rhombohedral Cu₂MoBr₆ (space group No. 148) by HSE03 → magnetic moment 2.00 μB/formula unit
tetragonal CsK₂PdH₃ (space group No. 123) by r2SCAN → magnetic moment 0.00 μB/formula unit
red bronze KMo₃O₉ (space group No. 12) by PBE → magnetic moment 0.00 μB/formula unit
Na3Pb2TcO6 (space group C2/m) by r2SCAN → magnetic moment 2.00 μB/formula unit
As2S3 (space group P-1) by HSE06+D3 → magnetic moment 0.00 μB/formula unit
orthorhombic Rb₃AgSn₄ (space group No. 59) by r²SCAN+rVV10 → magnetic moment 0.00 μB/formula unit
cubic PuRh₃C (space group No. 221) by r2SCAN → magnetic moment 4.89 μB/formula unit
Ta3B4 (space group Immm) by r2SCAN → magnetic moment 0.00 μB/formula unit
monoclinic Mg₈Hg₈Zn₁₆SeS₃₁ (space group No. 8) by r²SCANh → magnetic moment 0.00 μB/formula unit
monoclinic Rb₂Rh₃Te₆ (space group No. 12) by r²SCAN+rVV10 → magnetic moment 0.00 μB/formula unit
tetragonal Mg₃₀AlVO₃₂ (space group No. 123) by r²SCAN+U → magnetic moment 0.00 μB/formula unit
tetragonal Na₁₄Li (space group No. 87) by r2SCAN → magnetic moment 0.00 μB/formula unit
Ag6ZrF14 (space group C2/m) by r2SCAN → magnetic moment 0.00 μB/formula unit
monoclinic Hg₂O₂·H₂O (space group No. 4) by r²SCAN+D4 → magnetic moment 0.00 μB/formula unit
SrCo3O4 (space group Cmmm) by r²SCAN+rVV10 (remark: another spin order may be lower) → magnetic moment 8.03 μB/formula unit
tetragonal KTi₂F₇ (space group No. 139) by r2SCAN → magnetic moment 0.00 μB/formula unit